Calculated properties

Calculations on LiMgPdF6 (space group P42nm) with DFT (r2SCAN) yield a total spin moment per formula unit of 1.00 μB. With r2SCAN+rVV10, we obtain for O8Se2Si (space group C2/c) a net magnetic moment of 0.00 μB per formula unit. Calculations on Fe3SbAs2O12 (space group I41md) with r2SCAN+U yield a net moment of 0.00 μB/formula unit. Calculations on As6O12Os (space group R-3) with r2SCAN+D3(BJ) (remark: another spin order may be lower) yield a magnetic moment per formula unit of 2.00 μB. With DFT-PBEsol, we obtain for Nd2O2Se (space group P-3m1) (remark: other calculations of this phase find no net moment) a magnetic moment of 6.0 μB per formula unit. With OFR2, we obtain for CrHf2N4Nb (space group C2/m) a magnetic moment of 0.08 μB/formula unit. Calculations on Ba2Cu3O4Cl2 (space group I4/mmm) with HSE06+D3 yield a net magnetic moment of 1.00 μB per formula unit. Calculations on pyrophanite (MnO3Ti) (space group R-3) with rVV10 (remark: in its own antiferromagnetic order) yield a total magnetic moment of 0.00 μB per formula unit. With DFT (r2SCAN), we obtain for Mo5Ni2Se13 (space group P-6m2) (remark: the magnetic order is undecided) a total magnetic moment of 1.01 μB/formula unit. Calculations on AgCo3Cu2 (space group P3m1) with DFT-PBEsol (remark: another spin order may be lower) yield a total spin moment of 4.76 μB per formula unit. Calculations on Cs2Pt3Se4 (space group R-3m) with HSEsol yield a total spin moment of 0.00 μB/formula unit. Calculations on Mn3Al (space group Fm-3m) with DFT (r2SCAN) (remark: not the ground state; doubtful) yield a total magnetic moment per formula unit of 6.23 Bohr magnetons. Calculations on HgCdSbP3 (space group P41) with DFT (r2SCAN) yield a net moment of 0.00 μB/formula unit. With DFT-PBEsol, we obtain for Cs3FeSe4 (space group I4/mmm) (remark: not the ground state) a net magnetic moment of 3.73 μB/formula unit. With r2SCAN+U+rVV10, we obtain for Br6CuRbSc (space group P1) a total spin moment of 0.00 μB/formula unit. With DFT (r2SCAN), we obtain for Sn3Sr4Tl (space group Pmm2) a net magnetic moment of 0.00 μB per formula unit.